Crystal  Space group  System  experiment  Functional  Remark  Static dielectric constant
hexagonal ordered MoTe0.5Se1.5  P-6m2  -  -  r2SCAN and r2SCAN+rVV10  -  14.6
TlDySe2  R-3m  -  -  r2SCAN and r2SCAN+rVV10  -  21.0
tetragonal ordered Mg0.8Zn0.2Se  I-4m2  -  -  GGA-PBEsol  -  7.8
tetragonal Cs6Au4BrCl  I4/mmm  -  -  r²SCAN  -  8.2
Co4P4SeS3  R3  -  -  PBEsol+U  -  21.4
SrB2O4  Pbca  -  -  r²SCAN  -  6.4
BaCdPt2O6  Amm2  -  -  GGA-PBEsol  doubtful  18.4
rhombohedral Ba3Sc4O9  R-3  -  -  r²SCAN  -  25.6
NaClO2·3H2O  P-1  -  -  r2SCAN and r2SCAN+rVV10  -  4.0
monoclinic Fe(SeO3)F  P21/c  -  -  r2SCAN+U and HSE06  -  10.5
Bi2GeO5  Cmc21  -0.75% biaxial strain in the (100) plane  -  r²SCAN  -  32.9
orthorhombic CaPtP2O7  Imma  -  -  r²SCAN  -  9.4
cubic K2AuI  Fm-3m  -  -  GGA-PBEsol  -  8.9
cubic CaY2O4  Fd-3m  -  -  r²SCAN  -  12.6
rhombohedral LuZnPO  R-3m  -2.4% [1-100] uniaxial strain, lateral dimensions fixed  -  r²SCAN  doubtful  17.2
orthorhombic tantala (Ta2O5)  Cmmm  [001], [100] shear strain component = +3%  unstrained Ta2O5 (phase not stated): static permittivity 27 (293 K)  r2SCAN+D3(BJ)  doubtful  231.1
monoclinic Bi2TlO4F  C2/m  in the unit cell of Bi2InO4F  -  GGA-PBEsol  -  34.3
Ca4SeSF4  Cmmm  -  -  GGA-PBEsol  -  17.4
monoclinic GaAl3N2P2  Pm  -  -  GGA-PBEsol  doubtful  12.4
cubic potassium hexafluoroantimonate(V) (KSbF6)  Fm-3m  -  -  GGA-PBEsol  -  3.2
trigonal YCuSeS  P3m1  -  -  r²SCAN  -  14.5
hexagonal Ca4N2ClI  P-6m2  -  -  GGA-PBEsol  -  14.2
double perovskite strontium nickel molybdate  I4/m  -  -  r2SCAN+U, with HSE06's ε∞  -  21.0
rhombohedral ordered K0.2Na0.8Br  R-3m  -  -  GGA-PBEsol  -  6.4
monoclinic Cs2OsO2F4  C2/m  +2.4% [001] uniaxial strain  -  r²SCAN  -  7.5
tetragonal Cs2AlH5  P4/mmm  -  -  GGA-PBEsol  -  8.9
monoclinic FePS  P21/c  -  -  r²SCAN  -  28.2
CuAlSiAs2S  C2221  -  -  r2SCANh  -  10.5
trigonal dysprosium oxysulfide (Dy2O2S)  P-3m1  -  -  r²SCAN  -  13.0
monoclinic InSiTe3  C2/m  -  -  r2SCAN and r2SCAN+rVV10  -  16.0
Sr2SiGeO6  Fm-3m  -  -  r²SCAN  -  19.5
rock-salt barium sulphide  Fm-3m  -  static permittivity 11.3  GGA-PBEsol  -  14.8